CoAg (R3̄m), at 2 GPa
functional: PBEsol+DMFT
Sommerfeld constant: 84.32 mJ/(mol K²)

SrZn₂GaGe (I4mm)
functional: r²SCAN
convex hull distance ΔE_hull: 0.0 meV atom⁻¹
atomization energy per atom: 2.74 eV/atom
D(E_F): 0.23 per eV per atom
γ_bare: 2.75 mJ/(mol K²)
calculated density: 5.98 g cm⁻³

AgAuO₂ (Pmmm)
functional: r²SCAN
convex hull distance ΔE_hull: 60 meV atom⁻¹
atomization energy per atom: 3.16 eV/atom
D(E_F): 0.17 per eV per atom
γ_bare: 1.64 mJ/(mol K²)
calculated density: 9.23 g cm⁻³
ΔE_f with SOC: -0.186 eV/atom

Ni₉Se₈ (Fm3̄m)
functional: r²SCAN
convex hull distance ΔE_hull: 22 meV atom⁻¹
atomization energy per atom: 3.96 eV/atom
D(E_F): 0.69 per eV per atom
γ_bare: 27.7 mJ/(mol K²)
calculated density: 6.68 g cm⁻³

SnSe₂ (Fd3̄m)
functional: r²SCAN+rVV10
constant-volume heat capacity at 50 K: 27.3 J/(mol K)
constant-volume heat capacity at 100 K: 53.7 J/(mol K)
constant-volume heat capacity at 200 K: 68.4 J/(mol K)
constant-volume heat capacity at 298 K: 71.7 J/(mol K)
constant-volume heat capacity at 600 K: 74.1 J/(mol K)
constant-volume heat capacity at 1000 K: 74.7 J/(mol K)
measured: SnSe2 (P-3m1): heat capacity 76.7 J/(mol K) (298.15 K)

LaAg₄Ga₂ (Cmmm)
functional: r²SCAN
convex hull distance ΔE_hull: 36 meV atom⁻¹
atomization energy per atom: 3.33 eV/atom
D(E_F): 0.45 per eV per atom
γ_bare: 7.49 mJ/(mol K²)
calculated density: 8.40 g cm⁻³

Rh₂VIn (P4/mmm)
functional: r²SCAN
convex hull distance ΔE_hull: 20 meV atom⁻¹
atomization energy per atom: 4.95 eV/atom
D(E_F): 0.50 per eV per atom
γ_bare: 4.68 mJ/(mol K²)
calculated density: 10.25 g cm⁻³

Ba₂Pd₄In₃Bi (P4̄m2)
functional: r²SCAN
convex hull distance ΔE_hull: 92 meV atom⁻¹
atomization energy per atom: 3.67 eV/atom
D(E_F): 0.42 per eV per atom
γ_bare: 9.8 mJ/(mol K²)
calculated density: 8.27 g cm⁻³
ΔE_f with SOC: -0.670 eV/atom

RuIBr2 (Amm2)
functional: r²SCAN+rVV10
convex hull distance ΔE_hull: 6 meV atom⁻¹
atomization energy per atom: 3.09 eV/atom
D(E_F): 0.34 per eV per atom
γ_bare: 3.20 mJ/(mol K²)
calculated density: 5.53 g cm⁻³
ΔE_f with SOC: -0.312 eV/atom

Au₃Pd₂In (P6̄m2)
functional: PBEsol+DMFT
Sommerfeld constant: 4.320 mJ/(mol K²)

Cs₂RbMn₂F₇ (I4/mmm)
functional: r²SCAN+U
vib. entropy (50 K): 48 J/(mol K)
vib. entropy (100 K): 142 J/(mol K)
vib. entropy (200 K): 295 J/(mol K)
vib. entropy (298 K): 402 J/(mol K)
vib. entropy (600 K): 602 J/(mol K)
vib. entropy (1000 K): 754 J/(mol K)

YIr4Sn6 (I-42m)
functional: r²SCAN
convex hull distance ΔE_hull: 13 meV atom⁻¹
atomization energy per atom: 5.20 eV/atom
D(E_F): 0.32 per eV per atom
γ_bare: 8.4 mJ/(mol K²)
calculated density: 11.04 g cm⁻³
ΔE_f with SOC: -0.434 eV/atom

Eu₅Pt₂ (C2/c)
functional: r²SCAN
convex hull distance ΔE_hull: 0.0 meV atom⁻¹
atomization energy per atom: 3.92 eV/atom
D(E_F): 0.77 per eV per atom
γ_bare: 12.67 mJ/(mol K²)
calculated density: 8.83 g cm⁻³
ΔE_f with SOC: -0.721 eV/atom

Ni₃Zn₄ (R3̄m)
functional: r²SCAN
convex hull distance ΔE_hull: 85 meV atom⁻¹
atomization energy per atom: 2.99 eV/atom
D(E_F): 0.54 per eV per atom
γ_bare: 8.89 mJ/(mol K²)
calculated density: 8.17 g cm⁻³

Cu₁₂ZnGe₃ (P4/mmm)
functional: r²SCAN
convex hull distance ΔE_hull: 26 meV atom⁻¹
atomization energy per atom: 3.73 eV/atom
D(E_F): 0.30 per eV per atom
γ_bare: 11.2 mJ/(mol K²)
calculated density: 8.86 g cm⁻³

La₄Sb₃Te (I4/mmm)
functional: r²SCAN+rVV10
convex hull distance ΔE_hull: 0.0 meV atom⁻¹
atomization energy per atom: 5.12 eV/atom
D(E_F): 0.29 per eV per atom
γ_bare: 5.36 mJ/(mol K²)
calculated density: 6.31 g cm⁻³
ΔE_f with SOC: -1.642 eV/atom

Rh₂CuGa (Fm3̄m)
functional: r²SCAN
convex hull distance ΔE_hull: 18 meV atom⁻¹
atomization energy per atom: 4.81 eV/atom
D(E_F): 0.80 per eV per atom
γ_bare: 7.56 mJ/(mol K²)
calculated density: 10.77 g cm⁻³

KLuO₂ (R3̄m)
functional: r²SCAN
constant-volume heat capacity at 50 K: 17.6 J/(mol K)
constant-volume heat capacity at 100 K: 43.2 J/(mol K)
constant-volume heat capacity at 200 K: 73.2 J/(mol K)
constant-volume heat capacity at 298 K: 85.6 J/(mol K)
constant-volume heat capacity at 600 K: 95.6 J/(mol K)
constant-volume heat capacity at 1000 K: 98.4 J/(mol K)

Pd9Ni2Au (P4/mmm), at 6 GPa
functional: PBEsol+DMFT
Sommerfeld constant: 50.03 mJ/(mol K²)

Li₂MnF₅ (C2/c)
functional: r²SCAN+U
constant-volume heat capacity at 50 K: 23.2 J/(mol K)
constant-volume heat capacity at 100 K: 70.4 J/(mol K)
constant-volume heat capacity at 200 K: 134.4 J/(mol K)
constant-volume heat capacity at 298 K: 163.2 J/(mol K)
constant-volume heat capacity at 600 K: 188.8 J/(mol K)
constant-volume heat capacity at 1000 K: 195.2 J/(mol K)

Ba₂LuCmO₆ (Fm3̄m)
functional: r²SCAN
convex hull distance ΔE_hull: 10 meV atom⁻¹
atomization energy per atom: 6.01 eV/atom
D(E_F): 0.31 per eV per atom
γ_bare: 0.88 ×10⁻⁴ k_B/K per atom
calculated density: 8.20 g cm⁻³
total magnetization: 5 μB per formula unit

Cs₂LiY(BH₄)₆ (Fm3̄)
functional: r²SCAN
vib. entropy (50 K): 65 J/(mol K)
vib. entropy (100 K): 153 J/(mol K)
vib. entropy (200 K): 313 J/(mol K)
vib. entropy (298 K): 442 J/(mol K)
vib. entropy (600 K): 755 J/(mol K)
vib. entropy (1000 K): 1061 J/(mol K)

HfNb₂Zn (P4/mmm)
functional: r²SCAN
convex hull distance ΔE_hull: 81 meV atom⁻¹
atomization energy per atom: 5.22 eV/atom
D(E_F): 0.73 per eV per atom
γ_bare: 6.84 mJ/(mol K²)
calculated density: 9.98 g cm⁻³
ΔE_f with SOC: -0.045 eV/atom

ZnGa3Al (P-1)
functional: r²SCAN
convex hull distance ΔE_hull: 102 meV atom⁻¹
atomization energy per atom: 2.61 eV/atom
D(E_F): 0.31 per eV per atom
γ_bare: 3.65 mJ/(mol K²)
calculated density: 5.83 g cm⁻³